PBE run on calcium overlayer separated from the (110) surface of GaP by 3 planes of MgS finished: electron barrier = 1.49 eV, log10 of the density of mid-gap states = 12.31 per eV and cm², work of separation = 1.34 J/m²
PBE run on Ag/AlAs stack on (110) silicon (AlAs thickness: 3 atomic layers) finished: electron barrier = 1.02 eV, work of separation = 1.54 J/m², pinning slope S = 0.029